Computed values

Cs2NpCl4F2 (space group C2/m) by r2SCAN+rVV10 → sizes of spin moments (with spin-orbit coupling, Np) 2.37 μB, net spin moment (with spin-orbit coupling) 2.87 μB per formula unit
TiFe2B4 (space group Immm) by DFT-r2SCAN → states at the Fermi level per eV per atom of its element (Ti 3d) 0.42, states at the Fermi level per eV per atom of its element (Fe 3d) 0.69, states at the Fermi level per eV per atom of its element (B 2p) 0.11
MgO(100)/ZnGa2O4(100) interface by r2SCAN+rVV10 → work of separation 1.17 J/m², shortest distance across 1.92 Å, interface dipole -1.42 eV
YSc2Ni4Si4 (space group Immm) by DFT-r2SCAN → mean Bader basin volume (Y) 14.4 Å³, mean Bader basin volume (Sc) 10.1 Å³, mean Bader basin volume (Ni) 14.1 Å³, mean Bader basin volume (Si) 17.4 Å³
BaIr (space group P63/mmc) by DFT-r2SCAN → states at the Fermi level per eV per atom of its element (Ba 5d) 0.28, states at the Fermi level per eV per atom of its element (Ir 5d) 0.38
Ti5Si3(10-10)/HfW2(110) interface by r2SCAN+rVV10 → work of separation 5.84 J/m², shortest distance across 2.41 Å, contact potential 0.02 eV
VMnIrGa (space group I-4m2) by r2SCAN + spin-orbit coupling → spin magnetisation 0.39 T
RbTi2Br9 (space group P2/c), hydrogen in an interstitial position by DFT-HSE06 → transition level above valence band (+1/0) 1.87 eV, transition level below conduction band (+1/0) 0.82 eV, transition level above valence band (0/-1) 1.97 eV, transition level below conduction band (0/-1) 0.73 eV
Cu2Ga2Se2TeS (space group C2) by DFT-PBEsol → volume 21.8 Å³/atom
MgPb2SSe2 (space group P3m1), (11-20) slab, 6.1 Å slab by SCAN+rVV10 (remark: doubtful: it includes the strain energy of another functional's geometry) → surface energy 0.62 J/m2
Cs3NaCr2O8 (space group P-3m1) by r2SCAN shifted to the HSE06 gap → refractive index at long wavelengths 1.84, electronic permittivity 3.40, refractive index at 589 nm 1.90, birefringence at long wavelengths 0.021, birefringence at 589 nm 0.023, Abbe number 22
ScNiIrGa (space group I-4m2), Ir-193 Moessbauer spectrometry by DFT-r2SCAN → isomer shift against Ir metal (Ir) 0.49 mm/s